monoclinic CHf4N2 in C2/m by r²SCAN → bulk modulus 220 GPa
thiospinel Co2CuS4 by r²SCAN (remark: metallic, and in good metals electrons carry most of the heat) → electronic thermal conductivity by Wiedemann Franz at 300 K 7.9 W/(m K), bulk over shear modulus 2.62, longitudinal sound speed 6.17 km/s, transverse sound speed 3.10 km/s, mean sound speed 3.48 km/s, Debye temperature 420 K, minimum lattice thermal conductivity 1.1 W/(m K)
tetragonal Ga2LaNi2 in I4/mmm by MACE-MPA-0 (machine-learned potential) → energy of formation -0.55 eV per atom
monoclinic C4H10SeSn in P2_1/c by r²SCAN+rVV10 → distance to the next valence band 0.00 eV
kagome-staircase Ni3O8V2, substitutional bismuth on the nickel site (Bi(Ni)) (site 1 of 2), 1 in 6 by r²SCAN → net spin moment of the cell 9 μB, largest spin moment on one atom 1.618 μB
tetragonal Al8Cu4Er in I4/mmm, isolated Sn solute atom by r²SCAN (remark: it replaces Al; with a chemical potential of -0.06 eV for the replaced atom) → heat of solution from its element 1.22 eV
BaAu4Sb4 in P42/n by r²SCAN+rVV10 → mean Bader basin volume (Ba) 28.9 Å³, mean Bader basin volume (Au) 27.0 Å³, mean Bader basin volume (Sb) 25.6 Å³
orthorhombic La3RuSb in Pnma by r²SCAN+rVV10 → states at the Fermi level 0.62 per eV per atom
tetragonal Cd2SeTe in I-42d, substitutional nitrogen on the selenium site (N(Se)), in the growth that favours it most by r²SCAN+rVV10 with HSE06 band edges → formation energy with Fermi level at valence band top (charge +1) 4.17 eV, formation energy with Fermi level at valence band top (charge 0) 3.47 eV, formation energy with Fermi level at valence band top (charge -1) 3.52 eV
CdGeO3 ilmenite by HSE06 → computed least direct gap 3.38 eV, computed band gap with spin-orbit coupling 3.22 eV
glassy Ge10Sb35Se55 (at.%) by r²SCAN with HSE06's shift (remark: a learned potential made the glass; this method failed a lab check: Tauc gap, between like materials) → computed Tauc gap 1.118 eV
orthorhombic perovskite InLaO3, substitutional chlorine on the oxygen site (Cl(O)), site 4c at 0.46 0.25 0.61 by r²SCAN with HSE06 band edges → transition level above valence band (+1/0) 4.29 eV, transition level below conduction band (+1/0) 0.01 eV
scheelite-type CaF4Zn, substitutional lanthanum on the calcium site (La(Ca)), in the growth that favours it most by r²SCAN with HSE06 band edges (remark: further charges may be stable) → formation energy with Fermi level in mid gap -1.07 eV
HfV2 in P63/mmc, (10-12) surface by r²SCAN → surface energy 2.14 J/m²
tetragonal AuFe4Pt5 in P4/mmm by r²SCAN → shear modulus 66.5 GPa, Young's modulus 180 GPa, Poisson ratio 0.36, density 16.1 g/cm³, hydrostatic bulk modulus 210 GPa, universal anisotropy index 0.68
monoclinic FO3SeYb in P2_1/c by HSE06 → computed band gap 3.98 eV
Os contact to GaN (0001) by r²SCAN → interface energy 2.89 J/m²
EuNi6S8 in R-3 by r²SCAN → plasma frequency 0.97 eV, rms Fermi velocity 1.22 ×10⁵ m/s, resistivity times mean free path 71.8 ×10⁻¹⁶ Ω m², lowest plasma frequency 0.90 eV, highest plasma frequency 1.10 eV, resistivity times mean free path along best axis 61.5 ×10⁻¹⁶ Ω m²
tetragonal AuNi5Zn4 in P4/mmm by r²SCAN → plasma frequency 5.11 eV, rms Fermi velocity 4.70 ×10⁵ m/s, resistivity times mean free path 10.1 ×10⁻¹⁶ Ω m², lowest plasma frequency 4.57 eV, highest plasma frequency 5.36 eV, resistivity times mean free path along best axis 8.88 ×10⁻¹⁶ Ω m²
tetragonal AsCo4Mn3 in I4/mmm by r²SCAN → log moment slope with log volume 0.22, hydrostatic bulk modulus 204 GPa
monoclinic Cs4O5Sb2 in Cm by r²SCAN+rVV10 → energy of formation -1.70 eV per atom
(0001) rhombohedral As2Ge3Se6 surface in R-3m, terminated by Se over As, from the bulk band edges by r²SCAN+rVV10 → surface ionization energy 4.84 eV
triclinic Ga2In5Sn in P-1 by r²SCAN → field gradient Vzz (Ga) -4.99 ×10²¹ V/m², field gradient's asymmetry (Ga) 0.48, quadrupole coupling size (Ga) 20.6 MHz, highest NQR line (Ga) 10.7 MHz, field gradient Vzz (Sn) -9.37 ×10²¹ V/m², field gradient's asymmetry (Sn) 0.10
trigonal O8Re2Zn in P-3m1 by r²SCAN+rVV10 shifted to the HSE06 gap → refractive index at 589 nm (across c) 1.98, refractive index at 589 nm (along c) 1.99
tetragonal AlAu2CaMg in I-4m2 by r²SCAN → absorption of a small sphere in water (400 to 700 nm) 26 μm²/μm³, absorption of a small sphere in water (700 to 1350 nm) 3.4 μm²/μm³
BaO4W-II, free holes by r²SCAN + SOC (remark: The holes are so heavy that they may hop rather than move in bands, which the calculation assumes) → highest power factor over relaxation time (300 K) 3.3 ×10¹⁰ W/(m K² s)
L12 Fe3Pt in Pm-3m, +3% biaxial strain in the (111) plane by PBEsol → lowest optical phonon at the zone centre (negative if imaginary) 131.1 cm⁻¹
Cu2Mg2Hg3CdGa2Te10 in C2 by r²SCAN → density 6.03 g/cm³, energy above competing phases 28 meV/atom, cohesive energy 2.54 eV/atom
delta-O3W, substitutional chlorine on the oxygen site (Cl(O)), site 2i at 0.22 0.03 1.01 by HSE06 (remark: further charges may be stable) → transition level above valence band (+1/0) 2.97 eV, transition level below conduction band (+1/0) 0.00 eV
D8₈ Mn5Si3, neutral vacant manganese site (Va(Mn)), site 4d at 1/3 2/3 0, Mn-rich by r²SCAN → unrelaxed formation energy 1.74 eV, change of net moment -2.5 μB
Y2C3 (100)/CaZrO3 (010) by r²SCAN+rVV10 with HSE06 band edges (remark: this method failed a lab check: a barrier's change between two metals on one substrate) → electron barrier 1.18 eV, hole barrier 4.45 eV
cubic Hf3NTa in Pm-3m by HSE06 → lowest optical phonon at the zone centre (negative if imaginary) 109.2 cm⁻¹